DFT results

Within DFT-LDA, rock-salt lead monoselenide is found to have a unit cell volume (8 atoms) of 216.3 Å³. B2 MgLa (space group Pm-3m) was studied in TPSS, where its cell volume (Z = 1) equals 61.16 Å³ and its volume per atom equals 30.58 Å³. VNICl3 (space group P-1) was studied in rVV10, where its unit-cell volume (Z = 2) equals 309.9 Å³. Within r2SCAN meta-GGA, NbAsSe (space group Immm) is found to have a volume of the conventional unit cell (Z = 4) of 228.5 Å³. TiBe2ZnGe2 (space group P4mm) was studied in r2SCAN+rVV10, where its unit cell volume (Z = 1) equals 81.90 Å³ and its volume per atom equals 13.65 Å³. cubic SrF2 (space group Fm-3m) was studied in r2SCAN meta-GGA, where its volume of the unit cell equals 194.8 Å³ and its number of atoms in the cell equals 12. RhIn2 (space group I4/mcm) was studied in r2SCAN meta-GGA (remark: doubtful), where its cell volume V equals 253.6 Å³ and its number of atoms in the cell equals 12. Sc2RuPt (space group Fm-3m) was studied in GGA-PBEsol, where its conventional cell volume equals 261.9 Å³ and its number of atoms in the cell equals 16. Within r2SCAN meta-GGA, LuIrO4 (space group P2_1/c) is found to have a unit cell volume of 146.2 Å³, a number of atoms in the cell of 12 and a volume per atom of 12.18 Å³. Zr3TiO8 (space group Pmm2) was studied in MACE-MPA-0 (machine-learned potential), where its unit cell volume equals 138.3 Å³ and its number of formula units Z equals 1. iridium was studied in GGA-PBEsol, where its unit cell volume (4 atoms) equals 56.33 Å³ and its volume per atom equals 14.08 Å³. Within r2SCAN+D3(BJ), Al5GaTe6 (space group Cm) is found to have a unit-cell volume of 748.2 Å³ and a number of formula units Z of 2. zirconium tritelluride (space group P2_1/m) was studied in DFT-LDA, where its cell volume V (Z = 2) equals 219.0 Å³. Au2CrInO4 (space group C2/m) was studied in r2SCAN meta-GGA (remark: not the ground state), where its unit cell volume equals 213.2 Å³ and its number of formula units Z equals 2. Within GGA-PBEsol, NaLaHf2O6 (space group I-42m) is found to have a cell volume of 264.6 Å³, a number of atoms in the cell of 20 and a volume per atom of 13.23 Å³. Within r2SCAN meta-GGA, V2MoN3 (space group P-6m2) is found to have a unit-cell volume (Z = 1) of 54.24 Å³. L12 PtPd3 was studied in PET-OMAD-S (machine-learned potential), where its unit cell volume (4 atoms) equals 58.44 Å³. Within r2SCAN meta-GGA, HfTiSbAs (space group P-3m1) is found to have a unit cell volume of 163.3 Å³ and a number of formula units Z of 2. Within LAK, ordered KIn0.5Ga0.5Sb (space group Cm) is found to have a unit cell volume (12 atoms) of 433.1 Å³. Within SevenNet-0 (machine-learned potential), TiNb3NiCu3 (space group Pmm2) (remark: doubtful: it relaxed to a cell whose proportions differ from the given one's by over 8%) is found to have a unit cell volume (Z = 1) of 118.2 Å³. BeCdSe2 (space group Pmc21) was studied in r2SCAN+D3(BJ), where its unit cell volume equals 176.1 Å³ and its number of formula units Z equals 2. Fe2AlB2 MAB phase was studied in MACE-MPA-0 (machine-learned potential), where its cell volume V (10 atoms) equals 86.48 Å³. Within r2SCAN+D3(BJ), SeS7 (space group P1) is found to have a unit-cell volume of 200.8 Å³ and a number of atoms in the cell of 8. Within PET-OMAD-S (machine-learned potential), Au5Sn (space group P-1) is found to have a unit cell volume of 107.4 Å³ and a number of formula units Z of 1. Ti2AlC (space group R3m) was studied in GGA-PBEsol, where its volume of the unit cell (hexagonal axes, Z = 3) equals 163.5 Å³. Nb4AlC2 (space group Cmcm) was studied in r2SCAN meta-GGA, where its conventional cell volume (Z = 4) equals 393.1 Å³. Mg8B12O25Te (space group P-43m) was studied in r2SCAN meta-GGA, where its unit cell volume (46 atoms) equals 450.8 Å³ and its volume per atom equals 9.800 Å³. Au2ZnCl4 (space group I-4) was studied in TM (remark: doubtful: it relaxed to a cell whose proportions differ from the given one's by over 8%), where its volume of the unit cell (14 atoms) equals 323.4 Å³. Within GGA-PBE, In2AsP (space group P-4m2) is found to have a conventional cell volume of 112.3 Å³, a number of formula units Z of 1 and a volume per atom of 28.07 Å³. PuGe (space group Pnma) was studied in GGA-PBEsol, where its unit cell volume equals 176.6 Å³ and its number of atoms in the cell equals 8. Within GGA-PBEsol, ordered ZnSnSe1.5Te0.5 (space group Cm) is found to have a unit cell volume (16 atoms) of 419.0 Å³ and a volume per atom of 26.19 Å³. Cu6SnWSe8 (space group F-43m) was studied in r2SCAN meta-GGA, where its conventional cell volume (64 atoms) equals 1442 Å³.